Within DFT-r2SCAN, Hf3TiP4 in P3m1 is found to have a Hf-5d N(E$_{F}$) per eV per Hf atom of 0.43, a Ti-3d N(E$_{F}$) per eV per Ti atom of 0.79 and a P-3p N(E$_{F}$) per eV per P atom of 0.048.

Ta$_{3}$AlC$_{2}$ MAX phase was studied in DFT-r2SCAN, where its imaginary part of the interband dielectric function at 0.5 eV equals 41, its imaginary part of the interband dielectric function at 0.75 eV equals 32, its imaginary part of the interband dielectric function at 1 eV equals 30, its imaginary part of the interband dielectric function at 1.25 eV equals 24, its imaginary part of the interband dielectric function at 1.5 eV equals 22 and its imaginary part of the interband dielectric function at 2 eV equals 36.

Within DFT-r2SCAN, K2TeO3 in P-3 is found to have a DOS effective mass m$_{d}$* of the conduction band of 1.9 m_0, an effective conduction band density of states (300 K) of 6.7e+19 per cm³, an energy offset of the second conduction band from the first of 0.74 eV, a m$_{h}$* of 3.2 m_0, a density-of-states mass m$_{d}$* for holes of 3.2 m_0 and a N$_{V}$ (300 K) of 1.5e+20 per cm³.

tetragonal Cu$_{2}$InGaS$_{4}$ in I-4 was studied in DFT-HSE06, where its ΔH$_{f}$ equals -0.67 eV atom⁻¹.

C12H12Br2CdN2 in C2/c was studied in r2SCAN+rVV10 shifted to the HSE06 gap, where its long-wavelength refractive index equals 1.86, its electronic part of the relative permittivity (ε$_{el}$) equals 3.44, its refractive index at a wavelength of 589 nm equals 1.93, its long-wavelength birefringence equals 0.399, its 589 nm birefringence equals 0.488 and its Abbe number (ν$_{d}$) equals 15.

A tantalum-on-germanium antisite (Ta$_{\mathrm{Ge}}$) in monoclinic GeTa$_{2}$O$_{6}$ in Cc (in the growth limit that most favours this defect) was studied in r2SCAN with HSE06 band edges, where its defect formation energy at mid-gap equals 2.98 eV.

orthorhombic RbLaTeBr$_{2}$ in Cmcm was studied in r2SCAN+rVV10, where its hole eff. mass (b direction) equals 9.8 m_0, its hole mass along the a-axis equals 10 m_0 and its hole effective mass along c equals 23 m_0.

The (001) surface of C4H4CdN4O6 in P21/c (ending in H (out of HO) over H (out of HN), N, C, N, CH (out of CHO), C, H, C, C, H, C, CHO, N, O, C, N, HN, HO, O, N, Cd, O, 2 O, O, Cd, N, O, HO, HN, N, C, O, N and CHO, from the bulk band edges) was studied in DFT-HSE06, where its surface electron affinity χ equals 3.26 eV.

Within DFT-r2SCAN, monoclinic La$_{8}$PdZn$_{2}$ in C2/m is found to have a La-5d N(E$_{F}$) per eV per La atom of 1.03, a La-4f N(E$_{F}$) per eV per La atom of 0.12, a Pd-4d N(E$_{F}$) per eV per Pd atom of 0.22 and a Zn-3d N(E$_{F}$) per eV per Zn atom of 0.018.

cubic WMoNiAl in F-43m was studied in DFT-HSE06, where its bulk modulus equals 226 GPa.

orthorhombic HfVC in Fmmm was studied in DFT-PBEsol, where its softest optical mode frequency at q = 0 (negative if unstable) equals 78.51 cm-1, its λ$_{ep}$ equals 0.625 and its conduction-electron mean free path at 300 K equals 2.950 nm.

Within HSE06 + SOC, electrons in SrAu2SnSe4 in I222 is found to have a Seebeck coefficient S at T = 300 K and doping concentration 1e+18 cm⁻³ of -380 μV K⁻¹, a Seebeck coefficient S at T = 300 K and doping concentration 1e+19 cm⁻³ of -195 μV K⁻¹, a Seebeck coefficient S at T = 300 K and doping concentration 1e+20 cm⁻³ of -86 μV K⁻¹ and a Seebeck coefficient S at T = 300 K and doping concentration 1e+21 cm⁻³ of -60 μV K⁻¹.